DFT results

Q: What does HSE06 multiphonon capture (equal parabolas, linear coupling) plus radiative capture give for the Na–O complex in AlN?
A: The log₁₀ of the hole capture coefficient C_p is -9.95 cm³/s.